{"compound": "Ta3V2Mo3", "space_group": "Immm", "method": "r2SCAN", "volume [Å³ per atom]": 15.9}
{"compound": "KAlWO5", "space_group": "C2/c, No. 15", "method": "r2SCAN", "electrons per atom (filled shells, K 3p)": 5.9, "band centre from the valence band top (filled shells, K 3p) [eV]": -10.42, "electrons per atom (filled shells, Al 3p)": 0.6, "band centre from the valence band top (filled shells, Al 3p) [eV]": -3.18, "electrons per atom (filled shells, W 5d)": 3.0, "band centre from the valence band top (filled shells, W 5d) [eV]": -4.16}
{"compound": "Zr2Au2Zn15", "space_group": "R-3m, No. 166", "method": "r2SCAN", "absorption of a small sphere in water (400 to 700 nm) [μm²/μm³]": 11, "absorption of a small sphere in water (700 to 1350 nm) [μm²/μm³]": 5.2}
{"compound": "anti-PbCl2-type Cs2Se", "method": "AMSET (on r2SCAN's bands)", "mobility of electrons in the photodiode [cm²/(V s)]": 24.0, "mobility of holes in the photodiode [cm²/(V s)]": 1.3}
{"compound": "CoSnS", "space_group": "Pmn21", "method": "r2SCAN", "unscreened plasma energy of free electrons [eV]": 3.05, "least unscreened plasma energy over polarisations [eV]": 1.91, "lowest plasmon [eV]": 19.45, "sunlight absorbed by an opaque piece [%]": 51, "daylight through a 10 nm film [%]": 20, "width of hyperbolic range [eV]": 0.22}
{"compound": "BaSr2In3", "space_group": "P4/mmm, No. 123", "method": "r2SCAN", "calculated band gap [eV]": 0.00}
{"compound": "H-LaBO3", "system": "Cl at the O position, site 2e at 0.83 0.25 0.88", "method": "r2SCAN with HSE06 band edges", "emission width at 300 K (hole capture at charge 0) [eV]": 1.04}
{"compound": "Zn3Te2Se", "space_group": "Cc, No. 9", "method": "r2SCAN+rVV10", "volume [Å³ per atom]": 26.1}
{"compound": "In4SbS8", "space_group": "Cm, No. 8", "method": "r2SCAN+rVV10", "density [g/cm³]": 4.26}
{"compound": "LaO(O2)", "space_group": "Cmcm, No. 63", "system": "(041) face", "method": "r2SCAN", "surface energy [J/m²]": 0.73}
{"compound": "AgScSe2(10-10) (P-3m1) with a CoSn2(101) (I4/mcm) overlayer", "method": "r2SCAN+rVV10", "remark": "this method failed a lab check: work of separation", "work of separation [J/m²]": 0.74}
{"compound": "Zr4BN3", "space_group": "Pm-3m, No. 221", "system": "neutral N vacancy defect, N-rich", "method": "r2SCAN", "defect formation energy [eV]": 3.76}
{"compound": "PdRhO2", "space_group": "R-3m", "method": "r2SCAN", "highest mode slope [cm-1/GPa]": 4.3, "highest mode Gruneisen parameter": 1.20, "least Gruneisen parameter of modes from 50 cm-1": 0.3, "bulk modulus [GPa]": 187}
{"compound": "GePtO4", "space_group": "I41md, No. 109", "method": "PBEsol", "remark": "without LO-TO splitting", "top optical phonon [cm⁻¹]": 818}
{"compound": "TlFeTeO6", "space_group": "P-31c, No. 163", "method": "r2SCAN+U", "net moment [μB per atom]": 0.00}
{"compound": "Rh(001)/SiO2(0001) (quartz type)", "method": "r2SCAN+rVV10", "remark": "this method failed a lab check: a work of adhesion's change between two substrates", "work of separation [J/m²]": 0.380, "work of adhesion (at most twice the metal's surface energy) [J/m²]": 0.381, "contact angle [degrees]": 151}
{"compound": "TiGeO4", "space_group": "I-4m2, No. 119", "method": "evGW0@r2SCAN", "calculated smallest direct gap [eV]": 5.138}
{"compound": "TiTaMoRh", "space_group": "F-43m, No. 216", "method": "r2SCAN", "elastic constant (C11) [GPa]": 426, "elastic constant (C12) [GPa]": 128, "elastic constant (C44) [GPa]": 82.0}
{"compound": "Y2Rh4PtB4", "space_group": "Fmmm, No. 69", "method": "r2SCAN", "elastic constant (C11) [GPa]": 383, "elastic constant (C12) [GPa]": 105, "elastic constant (C13) [GPa]": 110, "elastic constant (C22) [GPa]": 289, "elastic constant (C23) [GPa]": 156, "elastic constant (C33) [GPa]": 378}
{"compound": "SrLaSe2", "space_group": "R-3m", "method": "r2SCAN+rVV10", "nearest neighbours (La–Se) [Å]": 3.06, "nearest neighbours (Sr–Se) [Å]": 3.08}
{"compound": "Ca2AgGe", "space_group": "P4/mmm, No. 123", "method": "r2SCAN", "colour CIELAB (L*)": 79, "colour CIELAB (a*)": 1, "colour CIELAB (b*)": 7, "colour CIELAB (C*)": 7}
{"compound": "C12H11NO7", "space_group": "P-1, No. 2", "method": "r2SCAN+rVV10", "calculated least direct gap [eV]": 2.80}
{"compound": "OsOCl2", "space_group": "Immm, No. 71", "method": "r2SCAN+rVV10", "calculated band gap [eV]": 0.64}
{"compound": "Nd3NS3", "space_group": "Pnma, No. 62", "method": "r2SCAN", "bulk modulus [GPa]": 60}
{"compound": "Y2AgAu4Al3", "space_group": "P-4m2, No. 115", "method": "r2SCAN", "remark": "elastically unstable", "density [g/cm³]": 9.61}
{"compound": "mullite-type Bi2Fe4O9", "system": "on the r2SCAN+U structure", "method": "PBEsol-1/2", "calculated band gap [eV]": 1.63, "experiment": "band gap 2.1 eV (approximate value)"}
{"compound": "RhCuAl4", "space_group": "R-3m", "method": "PBEsol", "lowest optical phonon at the zone centre (negative if imaginary) [cm⁻¹]": 103.6, "resistivity from phonons at 300 K (in the basal plane) [μΩ cm]": 8.055, "resistivity from phonons at 300 K (along c) [μΩ cm]": 10.50, "electron-phonon coupling constant λ": 0.357, "electrons' mean free path at 300 K [nm]": 12.28}
{"compound": "MgIn3O", "space_group": "Pm-3m, No. 221", "method": "r2SCAN", "lowest optical phonon at the zone centre (negative if imaginary) [cm⁻¹]": -125.5}
{"compound": "Y6Mg5Sb", "space_group": "Cmmm", "method": "r2SCAN", "colour CIELAB (L*)": 79, "colour CIELAB (a*)": 2, "colour CIELAB (b*)": 2, "colour CIELAB (C*)": 3}
{"compound": "Si1.875Fe1.125N4", "space_group": "P63/m, No. 176", "system": "random solid solution", "method": "r2SCAN", "volume [Å³ per atom]": 11.2}
{"compound": "Lu2TeSeH2", "space_group": "P-6m2, No. 187", "system": "1 + 1 superlattice", "method": "LDA", "bulk modulus [GPa]": 95}
{"compound": "LaCdAsO", "space_group": "P4/nmm", "system": "on the lattice of LaZnAsO", "method": "HSE06", "lowest optical phonon at the zone centre (negative if imaginary) [cm⁻¹]": 66.60}